- MgN₂Si [R-3m]: PET-OMat-S (machine-learned potential) formation energy -0.95 eV per atom
- AlC₂Zr [R-3m], on the lattice of HfZrC2: PBEsol density of states within about 0.2 eV of the Fermi level 0.567 states/eV per atom, mean Fermi velocity 4.428 10⁵ m/s, Drude plasma energy (mean over directions) 5.351 eV, Drude plasma energy (in the basal plane) 5.686 eV, Drude plasma energy (along c) 4.609 eV, resistivity times mean free path, ρλ (mean over directions) 8.841 10⁻¹⁶ Ω m²
- Ni₄SiYb [Cmmm]: r²SCAN net magnetic moment 0.00 μB per atom
- ordered In₀.₅Ga₀.₅Br [Pmma]: optB86b-vdW theoretical band gap 0.91 eV
- fluorite-type ScH2 [Fm-3m]: r²SCAN highest vibration at Γ, without the longitudinal shift 1234 cm⁻¹, lowest optical vibration 1001 cm⁻¹, frequency of H in step with its own copies 1114 cm⁻¹
- BC₆N [P222₁]: r2SCAN+D4 mean electron effective mass 0.54 electron masses
- S₇SeSn₃Ti [P3m1], -3% uniaxial strain along [11-20]: HSE06 theoretical smallest direct gap 0.627 eV
- ordered NbW₀.₇₅Mo₀.₂₅ [Pm], -3% biaxial strain in the (001) plane: optB88-vdW theoretical band gap 0.00 eV
- As₄Bi₂Cs₃Rh₆ [I4/mmm]: r²SCAN formation energy -0.59 eV per atom
- Ir₂MnS₄ [Fd-3m]: r²SCAN formation energy -0.68 eV per atom
- GaGeLi [F-43m]: PBE density 4.52 g/cm³, cohesive energy 2.94 eV/atom, states at Fermi level 0.02 per eV per atom [measured: GaGeLi (hexagonal, P63mc): density 4.84 g/cm³ (from lattice constants)]
- GePdS [Pca2₁]: r²SCAN electronic permittivity 21.99, lowest optical vibration 112 cm⁻¹, highest vibration at Γ, with the longitudinal shift 354 cm⁻¹, largest principal refractive index 4.83, mean Born charge of Pd -1.75 e
- LiMnNbO₄ [Imma]: r2SCAN+U largest atomic moment 4.00 μB, magnetisation 0.00 T, lead of parallel spins over the best other order -13 meV per magnetic atom
- CHfNZr [P3m1]: RPBE volume 12.7 Å³ per atom
- Cu₈K₃Se₆ [C2/m]: PBE net magnetic moment 0.00 μB per atom
- INdO₉V₂ [Pbcm]: r²SCAN density 4.68 g/cm³, energy above competing phases -1 meV/atom